Q: What does r2SCAN meta-GGA give for lanthanum aluminum bismuth telluride (La4AlBiTe2) (space group P4/mmm)?
A: The shear modulus is 27 GPa and the Young's modulus is 69 GPa.

Task: estimate the r2SCAN meta-GGA result for cobalt iron aluminum sulfide (CoFeAlS4) (space group P4122).
Answer: shear modulus 51.1 GPa, Young's modulus 131 GPa, Poisson ratio 0.28, density 3.85 g/cm³, hydrostatic bulk modulus 99.9 GPa and universal anisotropy index 0.21

Q: What does r2SCAN meta-GGA give for Na6 O9 S2 (space group Fm-3m)?
A: The shear modulus is 24 GPa and the Young's modulus is 62 GPa.

Task: estimate the r2SCAN meta-GGA result for As2 S1 Sc3 (space group P-3m1).
Answer: shear modulus 65 GPa and Young's modulus 159 GPa

Q: What does r2SCAN meta-GGA give for Al3 Ba3 Ga3 O12 Sr1 Te1 (space group R3c)?
A: The shear modulus is 34 GPa and the Young's modulus is 90 GPa.

Task: estimate the r2SCAN meta-GGA result for TlPbBiMg3In2O12 (space group R3).
Answer: shear modulus 67 GPa and Young's modulus 174 GPa

Q: What does r²SCAN+rVV10 give for potassium tungsten selenide (K2WSe4) (space group Pnma)?
A: The shear modulus is 9 GPa and the Young's modulus is 23 GPa.

Q: What does r2SCAN meta-GGA give for NbCoRuAl (space group F-43m)?
A: The shear modulus is 98.3 GPa, the Young's modulus is 256 GPa, the Poisson ratio is 0.30, the density is 8.31 g/cm³, the hydrostatic bulk modulus is 215 GPa and the universal anisotropy index is 0.39.

Q: What does r2SCAN meta-GGA give for Hf2FeAg intermetallic (space group P4/mmm)?
A: The shear modulus is 41.8 GPa, the Young's modulus is 113 GPa, the Poisson ratio is 0.35, the density is 12.2 g/cm³, the hydrostatic bulk modulus is 127 GPa and the universal anisotropy index is 0.53.

Q: What does r2SCAN meta-GGA give for Ac3 N6 P2 Sc1 (space group P-3m1)?
A: The shear modulus is 75.9 GPa, the Young's modulus is 191 GPa, the Poisson ratio is 0.26, the density is 7.67 g/cm³, the hydrostatic bulk modulus is 130 GPa and the universal anisotropy index is 0.49.

Q: What does r2SCAN meta-GGA give for LiAl2PN4 (space group I-42m)?
A: The shear modulus is 115 GPa, the Young's modulus is 287 GPa, the Poisson ratio is 0.25, the density is 3.13 g/cm³, the hydrostatic bulk modulus is 188 GPa and the universal anisotropy index is 1.7.

Q: What does r2SCAN meta-GGA give for SrGe2P2 (space group P42mc)?
A: The shear modulus is 31.1 GPa, the Young's modulus is 78.7 GPa, the Poisson ratio is 0.27, the density is 4.15 g/cm³, the hydrostatic bulk modulus is 55.9 GPa and the universal anisotropy index is 1.0.